Ga$_2$PtFe (#123) by PBEsol+DMFT → Sommerfeld coefficient γ 12.172 mJ/(mol K²)
Rh$_3$PdCa$_2$Ge$_2$P$_2$ (#5) by PBEsol+DMFT → Sommerfeld coefficient γ 12.68 mJ/(mol K²)
CrReB$_2$ (#38) by PBEsol+DMFT → Sommerfeld coefficient γ 7.340 mJ/(mol K²)
TiSc$_2$N$_3$ (#164), lattice fixed to that of Sc$_2$HfN$_3$ by PBEsol+DMFT → Sommerfeld coefficient γ 3.762 mJ/(mol K²)
AuCo$_3$Ca$_2$ (#166), +2% biaxial strain parallel to (10$\bar{1}$0), zero out-of-plane strain by PBEsol+DMFT → Sommerfeld coefficient γ 181.86 mJ/(mol K²)
Al$_6$Ti$_3$ZrHf$_2$ (#12) by PBEsol+DMFT → Sommerfeld coefficient γ 27.78 mJ/(mol K²)
DyNiIn₂ (Cmcm, no. 63) by PBEsol+DMFT → Sommerfeld coefficient γ 4.832 mJ/(mol K²)
pyrochlore Mo$_2$Y$_2$O$_7$ by PBEsol+DMFT → Sommerfeld coefficient γ 138.1 mJ/(mol K²)
Sn$_2$AuNi$_3$ (#191) by PBEsol+DMFT → Sommerfeld coefficient γ 10.890 mJ/(mol K²)
Au$_3$PtRu$_2$V$_2$ (#69) by PBEsol+DMFT → Sommerfeld coefficient γ 52.984 mJ/(mol K²)
MnBa$_2$N$_3$ (#2) by PBEsol+DMFT → Sommerfeld coefficient γ 8.298 mJ/(mol K²)
PtNb2S6 (P-1), C2/m order by PBEsol+DMFT → Sommerfeld coefficient γ 11.772 mJ/(mol K²)